Calculations on an indium-on-strontium antisite defect (InSr) in orthorhombic strontium indium sulfide (SrIn$_2$S$_4$) (space group Fddd, No. 70) (16f position, fractional coordinates 0.12, 0.37, 0.12, synthesis conditions most favouring the defect) with r2SCAN+rVV10 with HSE06 band edges yield a formation energy with Fermi level at valence band top (charge +1) of -0.13 eV, a formation energy with Fermi level at valence band top (charge 0) of 1.34 eV and a formation energy with Fermi level at valence band top (charge -1) of 3.14 eV.
Calculations on the oxygen vacancy (VO) in monoclinic ordered Sr$_{0.25}$Ca$_{0.75}$HfO$_3$ (space group Pm, No. 6) (1b position, fractional coordinates 0.09, 0.5, 0.49, optimal growth conditions for forming the defect) with r2SCAN with HSE06 band edges (remark: further charges may be stable) yield a formation energy with Fermi level at valence band top (charge +2) of -6.95 eV, a formation energy with Fermi level at valence band top (charge +1) of -3.30 eV and a formation energy with Fermi level at valence band top (charge 0) of 1.24 eV.
With r2SCAN+rVV10 with HSE06 band edges, we obtain for fluorine incorporated on the sulfur sublattice (FS) in orthorhombic Ag$_2$GeTeS$_2$ (space group Imm2, No. 44) (at the chemical potential limit most favorable to the defect) a formation energy with Fermi level at valence band top (charge +1) of 0.56 eV and a formation energy with Fermi level at valence band top (charge -1) of 2.18 eV.
Calculations on the molybdenum vacancy (VMo) in trigonal ordered W$_{0.5}$Mo$_{0.5}$S$_2$ (space group P$\bar{3}$m1, No. 164) (at the chemical potential limit most favorable to the defect) with r2SCAN+rVV10 with HSE06 band edges yield a formation energy with Fermi level at valence band top (charge 0) of 4.43 eV, a formation energy with Fermi level at valence band top (charge -1) of 4.83 eV and a formation energy with Fermi level at valence band top (charge -2) of 5.44 eV.
Calculations on Te on Sn's site in SnGeTe2 (space group R3m) (in the growth that favours it most) with r2SCAN+rVV10 with HSE06 band edges (remark: further charges may be stable) yield a formation energy with Fermi level at valence band top (charge 0) of 0.17 eV.
With r2SCAN with HSE06 band edges, we obtain for N on O's site in SrCu2O4 (space group I41/a) (in equilibrium with the phases into which the crystal would decompose) a formation energy with Fermi level at valence band top (charge 0) of 3.83 eV and a formation energy with Fermi level at valence band top (charge -1) of 6.21 eV.
With r2SCAN+rVV10 with HSE06 band edges, we obtain for a zinc-on-tin antisite defect (ZnSn) in tetragonal silver zinc tin telluride (Ag$_2$ZnSnTe$_4$) (space group I$\bar{4}$, No. 82) (at the chemical potential limit most favorable to the defect) (remark: further charges may be stable) a formation energy with Fermi level at valence band top (charge 0) of 1.32 eV, a formation energy with Fermi level at valence band top (charge -1) of 1.35 eV and a formation energy with Fermi level at valence band top (charge -2) of 1.64 eV.
With r2SCAN+rVV10 with HSE06 band edges, we obtain for a fluorine self-interstitial ($\mathrm{F_{i}}$) in tetragonal BaAgTeF (space group P4/nmm, No. 129) (at the chemical potential limit most favorable to the defect) a formation energy with Fermi level at valence band top (charge +1) of 1.99 eV.
With r2SCAN with HSE06 band edges, we obtain for C on O's site in Sn5W8O22 (space group P63/m) (site 12i at 0.13 0.72 0.0, in the growth that favours it most) a formation energy with Fermi level at valence band top (charge -2) of 6.27 eV.
Calculations on Al on Si's site in K2Si2O5 (space group Cc) (site 4a at 0.1 0.27 0.22, in the growth that favours it most) with r2SCAN with HSE06 band edges yield a formation energy with Fermi level at valence band top (charge +1) of 2.39 eV, a formation energy with Fermi level at valence band top (charge 0) of 1.96 eV and a formation energy with Fermi level at valence band top (charge -1) of 3.89 eV.
With r2SCAN with HSE06 band edges, we obtain for a tin-on-calcium antisite defect (SnCa) in ilmenite-type calcium stannate (at the chemical potential limit most favorable to the defect) (remark: further charges may be stable) a formation energy with Fermi level at valence band top (charge +2) of -5.47 eV, a formation energy with Fermi level at valence band top (charge +1) of -1.91 eV and a formation energy with Fermi level at valence band top (charge 0) of 1.32 eV.
With r2SCAN with HSE06 band edges, we obtain for an oxygen self-interstitial ($\mathrm{O_{i}}$) in monoclinic RbTmP$_4$O$_{12}$ (space group P2$_1$/c, No. 14) (at the chemical potential limit most favorable to the defect) a formation energy with Fermi level at valence band top (charge +2) of 1.45 eV, a formation energy with Fermi level at valence band top (charge +1) of 1.83 eV, a formation energy with Fermi level at valence band top (charge 0) of 3.37 eV, a formation energy with Fermi level at valence band top (charge -1) of 5.08 eV and a formation energy with Fermi level at valence band top (charge -2) of 8.74 eV.
With r2SCAN with HSE06 band edges, we obtain for chlorine incorporated on the oxygen sublattice (ClO) in gamma-dicalcium silicate (8d site (0.16, 0.56, 0.3), growth conditions most favorable to the defect) a formation energy with Fermi level at valence band top (charge +1) of -1.96 eV, a formation energy with Fermi level at valence band top (charge 0) of 3.20 eV and a formation energy with Fermi level at valence band top (charge -1) of 7.75 eV.
Calculations on the cadmium vacancy (VCd) in cubic ordered Mg$_{0.25}$Cd$_{0.75}$Te (space group P$\bar{4}$3m, No. 215) (at the chemical potential limit most favorable to the defect) with r2SCAN+rVV10 with HSE06 band edges (remark: further charges may be stable) yield a formation energy with Fermi level at valence band top (charge +2) of 1.78 eV, a formation energy with Fermi level at valence band top (charge 0) of 2.26 eV, a formation energy with Fermi level at valence band top (charge -1) of 2.45 eV and a formation energy with Fermi level at valence band top (charge -2) of 3.35 eV.
With r2SCAN+rVV10 with HSE06 band edges, we obtain for S on As's site in AgIn2AsS2 (space group I-4m2) (in the growth that favours it most) a formation energy with Fermi level at valence band top (charge +1) of -0.44 eV and a formation energy with Fermi level at valence band top (charge 0) of 0.34 eV.
Calculations on dysprosium incorporated on the sodium sublattice (DyNa) in monoclinic NaPbB$_5$O$_9$ (space group P2$_1$/c, No. 14) (at the chemical potential limit most favorable to the defect) with r2SCAN with HSE06 band edges (remark: further charges may be stable) yield a formation energy with Fermi level at valence band top (charge +2) of -4.66 eV, a formation energy with Fermi level at valence band top (charge +1) of -0.11 eV and a formation energy with Fermi level at valence band top (charge 0) of 4.70 eV.
Calculations on the bismuth vacancy ($\mathrm{Vac_{Bi}}$) in triclinic bismuth vanadium oxide (Bi$_4$V$_2$O$_{11}$) (space group P$\bar{1}$, No. 2) (Wyckoff 2i, x = 0.25, y = 0.47, z = 0.66, growth conditions giving the defect its lowest formation energy) with r2SCAN with HSE06 band edges yield a formation energy with Fermi level at valence band top (charge +1) of 2.46 eV and a formation energy with Fermi level at valence band top (charge -3) of 7.40 eV.
Calculations on Ge on As's site in BeAs2 (space group C2/c) (site 8f at 0.24 0.31 0.25, in the growth that favours it most) with r2SCAN with HSE06 band edges yield a formation energy with Fermi level at valence band top (charge 0) of 1.23 eV and a formation energy with Fermi level at valence band top (charge -1) of 1.26 eV.
With r2SCAN+rVV10 with HSE06 band edges, we obtain for Se on S's site in WMoSe2S2 (space group P-6m2) (in the growth that favours it most) a formation energy with Fermi level at valence band top (charge 0) of -0.06 eV.
With r2SCAN+rVV10 with HSE06 band edges, we obtain for the selenium vacancy (VSe) in orthorhombic strontium terbium aluminum selenide (Sr$_2$TbAlSe$_5$) (space group Cmc2$_1$, No. 36) (Wyckoff 4a (0, 0.5, 0.91), at the chemical potential limit that most favors the defect) (remark: further charges may be stable) a formation energy with Fermi level at valence band top (charge +2) of -1.04 eV, a formation energy with Fermi level at valence band top (charge +1) of 0.20 eV and a formation energy with Fermi level at valence band top (charge 0) of 1.49 eV.
Calculations on the gallium vacancy (VGa) in hexagonal gallium(III) sulfide (space group P6$_1$, No. 169) (Wyckoff 6a (0.01, 0.33, 0), at the chemical potential limit that most favors the defect) with r2SCAN with HSE06 band edges (remark: further charges may be stable) yield a formation energy with Fermi level at valence band top (charge -3) of 6.74 eV.
With r2SCAN+rVV10 with HSE06 band edges, we obtain for a selenium-on-mercury antisite defect (SeHg) in tetragonal ordered Hg$_{0.5}$Zn$_{0.5}$Se (space group I$\bar{4}$2d, No. 122) (at the chemical potential limit most favorable to the defect) (remark: further charges may be stable) a formation energy with Fermi level at valence band top (charge +2) of 1.07 eV, a formation energy with Fermi level at valence band top (charge +1) of 1.09 eV and a formation energy with Fermi level at valence band top (charge 0) of 1.38 eV.
Calculations on Mg on Ga's site in ZnGa2Se4 (space group P-42m) (in the growth that favours it most) with r2SCAN with HSE06 band edges (remark: further charges may be stable) yield a formation energy with Fermi level at valence band top (charge 0) of 1.03 eV and a formation energy with Fermi level at valence band top (charge -1) of 1.53 eV.
Calculations on tungsten incorporated on the antimony sublattice (WSb) in monoclinic Ag$_3$SbSe$_2$S$_2$ (space group C2, No. 5) (at the chemical potential limit most favorable to the defect) with r2SCAN+rVV10 with HSE06 band edges (remark: further charges may be stable) yield a formation energy with Fermi level at valence band top (charge +1) of 0.57 eV and a formation energy with Fermi level at valence band top (charge 0) of 1.63 eV.
With r2SCAN+rVV10 with HSE06 band edges, we obtain for Cl vacancy in Au(SeO3)Cl (space group P-1) (site 2i at 0.27 0.2 0.43, in equilibrium with the phases into which the crystal would decompose) (remark: further charges may be stable) a formation energy with Fermi level at valence band top (charge +1) of 0.42 eV and a formation energy with Fermi level at valence band top (charge 0) of 1.33 eV.
Calculations on silicon incorporated on the phosphorus sublattice (SiP) in triclinic silver phosphide (AgP$_{15}$) (space group P$\bar{1}$, No. 2) (Wyckoff 2i, x = 0.37, y = 0.55, z = 0.63, growth conditions giving the defect its lowest formation energy) with r2SCAN+rVV10 with HSE06 band edges yield a formation energy with Fermi level at valence band top (charge +1) of 1.30 eV, a formation energy with Fermi level at valence band top (charge 0) of 1.04 eV and a formation energy with Fermi level at valence band top (charge -1) of 1.78 eV.
With r2SCAN with HSE06 band edges, we obtain for cerium incorporated on the strontium sublattice (CeSr) in triclinic SrWON$_2$ (space group P1, No. 1) (1a site (0.74, 0.77, 0.75), in equilibrium with the host's decomposition products) (remark: further charges may be stable) a formation energy with Fermi level at valence band top (charge +2) of -2.17 eV and a formation energy with Fermi level at valence band top (charge +1) of -1.21 eV.
With r2SCAN with HSE06 band edges, we obtain for a hafnium-on-barium antisite defect (HfBa) in tetragonal barium hafnium oxide (Ba$_2$HfO$_4$) (space group I4/mmm, No. 139) (at the chemical potential limit most favorable to the defect) a formation energy with Fermi level at valence band top (charge +2) of -4.38 eV.
Calculations on an interstitial hydrogen atom ($\mathrm{H_{i}}$) in cubic yttrium magnesium selenide (Y$_2$MgSe$_4$) (space group Fd$\bar{3}$m, No. 227) (at the chemical potential limit most favorable to the defect) with r2SCAN+rVV10 with HSE06 band edges yield a formation energy with Fermi level at valence band top (charge +1) of 0.39 eV and a formation energy with Fermi level at valence band top (charge -1) of 3.17 eV.
With r2SCAN with HSE06 band edges, we obtain for samarium incorporated on the barium sublattice (SmBa) in hexagonal perovskite Ba$_3$MgSb$_2$O$_9$ (2b position, fractional coordinates 0, 0, 0.25, optimal growth conditions for forming the defect) a formation energy with Fermi level at valence band top (charge +1) of -1.42 eV and a formation energy with Fermi level at valence band top (charge -1) of 7.12 eV.
Calculations on Al on Ge's site in Sn3GeO8 (space group Immm) (in the growth that favours it most) with r2SCAN with HSE06 band edges (remark: further charges may be stable) yield a formation energy with Fermi level at valence band top (charge +1) of 2.11 eV and a formation energy with Fermi level at valence band top (charge -1) of 2.57 eV.
Calculations on iron incorporated on the tin sublattice (FeSn) in tetragonal magnesium beryllium tin phosphide (MgBeSn$_2$P$_4$) (space group I$\bar{4}$, No. 82) (2b position, fractional coordinates 0, 0, 0.5, optimal growth conditions for forming the defect) with r2SCAN with HSE06 band edges yield a formation energy with Fermi level at valence band top (charge +2) of 2.98 eV, a formation energy with Fermi level at valence band top (charge +1) of 2.11 eV, a formation energy with Fermi level at valence band top (charge 0) of 2.39 eV, a formation energy with Fermi level at valence band top (charge -1) of 3.02 eV, a formation energy with Fermi level at valence band top (charge -2) of 4.57 eV and a formation energy with Fermi level at valence band top (charge -3) of 7.10 eV.